r²SCAN predicts that LaCu₉Ag₂ [No. 166] has an interband ε2 (3 eV) of 12 and an interband ε2 (5 eV) of 5.7. r²SCAN predicts that Y₅MgRh₆ [No. 71] has an interband ε2 (0.5 eV) of 97, an interband ε2 (0.75 eV) of 52, an interband ε2 (1 eV) of 35, an interband ε2 (1.25 eV) of 23, an interband ε2 (1.5 eV) of 16 and an interband ε2 (2 eV) of 11. r²SCAN gives Ag₂Au₄In₃ [No. 12] an interband ε2 (3 eV) of 6.9 and an interband ε2 (5 eV) of 3.5. r²SCAN gives Sr₂Ga₃Si [No. 69] an interband ε2 (3 eV) of 12 and an interband ε2 (5 eV) of 6.9. r²SCAN gives CaHfPt2 [P4/mmm] an interband ε2 (3 eV) of 6.4 and an interband ε2 (5 eV) of 11. r²SCAN gives Ni₄PdAu [No. 216] an interband ε2 (3 eV) of 11 and an interband ε2 (5 eV) of 5.3. r²SCAN predicts that CuAu [No. 221] has an interband ε2 (0.5 eV) of 18, an interband ε2 (0.75 eV) of 4.1, an interband ε2 (1 eV) of 1.7, an interband ε2 (1.25 eV) of 0.89, an interband ε2 (1.5 eV) of 1.8 and an interband ε2 (2 eV) of 5.4. r²SCAN predicts that HfZrPd [No. 129] has an interband ε2 (3 eV) of 16 and an interband ε2 (5 eV) of 11.